crystal	symmetry	theory	remark	result
Ru3 Ti4	R3̄, no. 148	GGA-PBEsol	-	unit-cell volume (hexagonal axes, Z = 6) 603.0 Å³; volume per atom 14.36 Å³
Bi1 Br6 Na2 Rb1	R3, no. 146	GGA-PBEsol	-	unit-cell volume (hexagonal axes, 30 atoms) 1024 Å³
Nb1 O8 V3	C222, no. 21	LDA	-	unit-cell volume (24 atoms) 263.4 Å³
As2 Hf1 Nb1 Si2	P4mm, no. 99	r²SCAN+SOC	-	unit-cell volume 101.3 Å³; number of atoms in the cell 6; volume per atom 16.88 Å³
K2O	P42/mnm	r²SCAN	-	unit-cell volume (6 atoms) 154.3 Å³
TaW3CN3	P3m1	SevenNet-0 (machine-learned potential)	-	unit-cell volume (8 atoms) 99.74 Å³
H1 K3 Se1	Pm3̄m, no. 221	r²SCAN	-	unit-cell volume 135.7 Å³; number of formula units Z 1
F6 H2 Si1 Zn2	Cmce, no. 64	HSE06+D3	-	unit-cell volume 553.5 Å³; number of atoms in the cell 44
Co2 Ge4 Ho3	C2/m, no. 12	r²SCAN	-	unit-cell volume 331.2 Å³; number of formula units Z 2
Br6 C4	C2/m, no. 12	MACE-MPA-0+D3(BJ) (machine-learned potential)	doubtful: it relaxed to a cell whose proportions differ from the given one's by over 8%	unit-cell volume 686.1 Å³; number of formula units Z 2; volume per atom 34.30 Å³
rhombohedral iron trifluoride	R3̄c, no. 167	LDA	-	unit-cell volume (hexagonal axes, Z = 6) 271.9 Å³
Au2 O4 Zn1	Fd3̄m, no. 227	GGA-PBEsol	-	unit-cell volume 717.1 Å³; number of formula units Z 8; volume per atom 12.80 Å³